Simulation summary

1. ZrO2 (space group P42/nmc): RPBE ΔEf -3.19 eV per atom; vs lab value: ZrO2 (baddeleyite, P21/c): formation enthalpy = -1100.6 kJ/mol
2. GeMo2NbSiZr (space group #6), SL with (m, n) = (1, 1): DFT-LDA (remark: doubtful: it includes the strain energy of another functional's geometry) ΔEf -0.56 eV per atom